{"formula": "yttrium orthoniobate", "sg": "I4₁/amd", "xc": "DFT-PBEsol", "lowest zone-centre optic mode frequency (negative when imaginary) [cm-1]": 84.71, "average ε_∞": 4.086, "Tr(κ_L)/3 at 300 K [W/(m K)]": 3.209, "lattice thermal conductivity perpendicular to the c axis at 300 K [W/(m K)]": 3.080, "c-axis κ_lat at 300 K [W/(m K)]": 3.467, "average lattice thermal conductivity of the isotopically pure crystal at 300 K [W/(m K)]": 3.210}
{"formula": "Ta3CuZn2", "sg": "P4/mmm", "xc": "DFT-HSE06", "lowest zone-centre optic mode frequency (negative when imaginary) [cm-1]": 77.82}
{"formula": "Co₂SbAsSe₂", "sg": "P2₁", "xc": "DFT-r2SCAN", "lowest zone-centre optic mode frequency (negative when imaginary) [cm-1]": 115.1}
{"formula": "Ca5Te3SSe", "sg": "Cm", "case": "on the lattice of Sr5Te3SSe", "xc": "SevenNet-0 (machine-learned potential)", "lowest zone-centre optic mode frequency (negative when imaginary) [cm-1]": 16.50}
{"formula": "VB₃", "sg": "R3̄m", "xc": "DFT-r2SCAN", "lowest zone-centre optic mode frequency (negative when imaginary) [cm-1]": 295.4}
{"formula": "CsRb2ReO4", "sg": "I-4", "case": "+2.4% biaxial strain in the (001) plane, other dimensions held", "xc": "DFT-r2SCAN", "lowest zone-centre optic mode frequency (negative when imaginary) [cm-1]": 51.23, "average ε_∞": 2.979, "directionally averaged long-wavelength refractive index": 1.726, "Δn (n_e − n_o)": -0.044}
{"formula": "HgCd4Se4Te", "sg": "Imm2", "xc": "DFT-HSE06", "lowest zone-centre optic mode frequency (negative when imaginary) [cm-1]": 27.14}
{"formula": "atokite (Pd₃Sn)", "case": "(111) plane strained biaxially by -0.75%", "xc": "DFT-PBEsol", "lowest zone-centre optic mode frequency (negative when imaginary) [cm-1]": 114.6}
{"formula": "V₂TaSn", "sg": "Cmcm", "case": "-2.25% biaxial (001) strain at constant perpendicular cell length", "xc": "DFT-PBEsol", "lowest zone-centre optic mode frequency (negative when imaginary) [cm-1]": 92.60}
{"formula": "In₃Al₂As₃Sb₂", "sg": "R3m", "case": "(101̄0) plane strained biaxially by -1.5%", "xc": "MACE-MPA-0 (machine-learned potential)", "lowest zone-centre optic mode frequency (negative when imaginary) [cm-1]": 24.98}
{"formula": "Ti₃N₂", "sg": "R3̄m", "case": "at the lattice parameters of Hf₃N₂", "xc": "DFT-HSE06", "lowest zone-centre optic mode frequency (negative when imaginary) [cm-1]": 115.7}
{"formula": "Na₃Eu₃Sb₂Bi", "sg": "P6̄2m", "xc": "PET-OMat-S (machine-learned potential)", "lowest zone-centre optic mode frequency (negative when imaginary) [cm-1]": 56.31}
{"formula": "CsK₃Zn₂Se₄", "sg": "Cm", "xc": "DFT-PBEsol", "lowest zone-centre optic mode frequency (negative when imaginary) [cm-1]": 55.56, "average ε_∞": 4.465, "directionally averaged long-wavelength refractive index": 2.113}
{"formula": "SrGeNb₂O₈", "sg": "C2/m", "xc": "PET-OMAD-S (machine-learned potential)", "lowest zone-centre optic mode frequency (negative when imaginary) [cm-1]": 64.15}
{"formula": "full-Heusler Co₂FeSi", "case": "ε_[001] = -1.2%, uniaxial", "xc": "MACE-MPA-0 (machine-learned potential)", "lowest zone-centre optic mode frequency (negative when imaginary) [cm-1]": 204.8}
{"formula": "GaAlIn2PAs3", "sg": "Pmm2", "xc": "DFT-PBEsol", "lowest zone-centre optic mode frequency (negative when imaginary) [cm-1]": 52.79}